Eu<sub>5</sub>Nb<sub>4</sub>O<sub>20</sub>V in I4<sub>1</sub>/a, #88 was studied in r2SCAN, where its atomic volume equals 12.8 Å³/atom.